crystal  symmetry  case  theory  longest S bond length in the first coordination shell [Å]  out-of-plane strain ε_⊥ for the (001) orientation [%]
CoU2S5  C2/c, #15  (001) in-plane biaxial strain of +3%  GGA-PBEsol  2.757  -2.196